Simulation summary

PBEsol gives germanium dioxide in Pnma (remark: doubtful: it relaxed to a cell whose proportions differ from the given one's by over 8%) a volume of the unit cell (12 atoms) of 146.2 Å³.
r2SCAN gives Ru₂ZrHfH₆ in Amm2 a volume of the unit cell of 174.4 Å³, a number of formula units Z of 2 and a volume per atom of 8.720 Å³.
r2SCAN gives Zn₅CdSe₄Te₂ in P31m a conventional cell volume (12 atoms) of 307.1 Å³ and a volume per atom of 25.59 Å³.
SevenNet-l3i5 (machine-learned potential) gives RhCa₂N₂ in I4/mmm a unit cell volume of 161.2 Å³ and a number of atoms in the cell of 10.
HSE06 predicts that InAl2GaP3Sb in Ima2 has a volume of the conventional unit cell of 758.1 Å³ and a number of formula units Z of 4.
HSE06 gives Cs2Zn3Sn2 in I213 a unit-cell volume (Z = 4) of 1119 Å³.
SevenNet-l3i5 (machine-learned potential) predicts that NbPb₂InO₆ in P4/mmm has a volume of the unit cell of 144.3 Å³ and a number of formula units Z of 1.
r2SCAN+rVV10 gives SnZnSeTe in Amm2 a unit cell volume of 214.0 Å³ and a number of formula units Z of 2.
PBEsol gives TiTa2Nb4 in C2/m a volume of the unit cell of 243.2 Å³, a number of atoms in the cell of 14 and a volume per atom of 17.37 Å³.
PBEsol predicts that GaPtZr in P6₃/mmc has a unit cell volume of 100.7 Å³ and a number of formula units Z of 2.
PBEsol gives LaNaOSe in P4/nmm a unit cell volume of 165.4 Å³, a number of atoms in the cell of 8 and a volume per atom of 20.67 Å³.
PBEsol gives AlSc₂Mg in Fm3̄m a unit cell volume (16 atoms) of 323.7 Å³.
PET-OMAD-S (machine-learned potential) predicts that ordered In₀.₅Al₀.₂₅Ga₀.₂₅N in P3m1 has a cell volume V of 105.4 Å³ and a number of atoms in the cell of 8.
r2SCAN gives Au₄Ag₄Ba₃ in Immm a unit cell volume of 569.6 Å³ and a number of formula units Z of 2.
SevenNet-l3i5 (machine-learned potential) gives Cd2GeO4 in Pbam a unit cell volume of 169.2 Å³ and a number of formula units Z of 2.
r2SCAN gives RbTaAs₂O₈ in P3̄ a cell volume (Z = 1) of 202.1 Å³.
r2SCAN gives Ir₂MgNd₂ in Immm a cell volume V (10 atoms) of 223.5 Å³.
r2SCAN gives Ru₂Sr₄O₉ in P321 a unit-cell volume of 654.3 Å³ and a number of formula units Z of 3.
r2SCAN predicts that AlInAg₃ in P2₁/c has a cell volume V (Z = 4) of 359.6 Å³.
r2SCAN predicts that InRbCs₂F₆ in Fm3̄m has a unit cell volume of 847.6 Å³, a number of formula units Z of 4 and a volume per atom of 21.19 Å³.
HSE06 gives gadolinium vanadate in P4/nbm a unit cell volume (12 atoms) of 145.0 Å³.
PBEsol gives VTaC in P3m1 a unit cell volume (3 atoms) of 36.51 Å³ and a volume per atom of 12.17 Å³.
PBE predicts that PtSr₂TeO₆ in C2/m has a unit cell volume of 340.0 Å³ and a number of formula units Z of 2.
PBEsol gives Pb₂SnCs₃Br₉ in P3̄m1 a unit cell volume of 594.7 Å³ and a number of formula units Z of 1.
r2SCAN gives Bi₂Sn₆Cu₅Ni₂ in P3̄m1 a conventional cell volume (15 atoms) of 292.2 Å³ and a volume per atom of 19.48 Å³.
r2SCAN+rVV10 gives AlTcTb₂ in Fm3̄m a volume of the unit cell of 345.9 Å³, a number of atoms in the cell of 16 and a volume per atom of 21.62 Å³.
PBEsol predicts that HfLu₂SiO₇ in Cm has a unit cell volume (Z = 2) of 308.8 Å³ and a volume per atom of 14.04 Å³.
PBE predicts that SnMgNa₂ in Cmcm has a volume of the unit cell of 477.9 Å³ and a number of atoms in the cell of 16.
PBEsol predicts that FeAl in Pm-3m has a cell volume of 23.03 Å³ and a number of formula units Z of 1.
r2SCAN+D4 predicts that GeSb₄Se₄ in P3m1 has a unit cell volume of 251.3 Å³ and a number of formula units Z of 1.
r2SCAN gives CdNa₂SiSeS₃ in Cm a conventional cell volume of 345.7 Å³ and a number of atoms in the cell of 16.
PBE gives SrCr2As2 in I4/mmm a unit cell volume (Z = 2) of 203.0 Å³.